First-principles data

Na4CuO2I2 in Ibam / r2SCAN meta-GGA / unit cell volume (36 atoms) 856.4 Å³